[DFT (r2SCAN)] Mo2WIn3O12 in C2/m: average nearest-neighbor distance at the 6-coordinate In site = 2.154 Å